First-principles data

GGA-PBEsol run on Pd3Sn2Se2 (space group R-3m, rhombohedral) finished: volume of the conventional unit cell (hexagonal axes) = 412.2 Å³, number of formula units Z = 3, volume per atom = 19.63 Å³